r2SCAN run on Pt4AuInP (space group P4/mmm) finished: conventional cell volume = 113.0 Å³, number of atoms in the cell = 7